ZrP₂Se₇ in Fddd was studied in r2SCAN+rVV10, where its volume of the unit cell (Z = 16) equals 4406 Å³ and its volume per atom equals 27.54 Å³.
Within HSE06+D3(BJ), Nb₃S₂ in I4/mmm (remark: doubtful: this method may have relaxed the cell to another structure than the given one) is found to have a volume of the unit cell (Z = 2) of 155.0 Å³ and a volume per atom of 15.50 Å³.
Within r2SCAN, LaCo₂Ge₂ in I4/mmm is found to have a volume of the unit cell of 170.0 Å³ and a number of atoms in the cell of 10.
L10 AuCu was studied in MACE-MPA-0 (machine-learned potential), where its volume of the unit cell equals 30.21 Å³ and its number of atoms in the cell equals 2.